DFT results

With r²SCAN+U, we obtain for SrFeIrO5 (strontium iron iridium oxide) [P-1] a constant-volume heat capacity (Cv, 50 K) of 26.4 J/(mol K), a constant-volume heat capacity (Cv, 100 K) of 67.2 J/(mol K), a constant-volume heat capacity (Cv, 200 K) of 124.0 J/(mol K), a constant-volume heat capacity (Cv, 298 K) of 154.4 J/(mol K), a constant-volume heat capacity (Cv, 600 K) of 185.6 J/(mol K) and a constant-volume heat capacity (Cv, 1000 K) of 194.4 J/(mol K).

Calculations on La2HfO5 (lanthanum hafnium oxide) [C2/c] with r²SCAN yield a constant-volume heat capacity (Cv, 50 K) of 34.4 J/(mol K), a constant-volume heat capacity (Cv, 100 K) of 80.8 J/(mol K), a constant-volume heat capacity (Cv, 200 K) of 138.4 J/(mol K), a constant-volume heat capacity (Cv, 298 K) of 164.8 J/(mol K), a constant-volume heat capacity (Cv, 600 K) of 189.6 J/(mol K) and a constant-volume heat capacity (Cv, 1000 K) of 196.0 J/(mol K).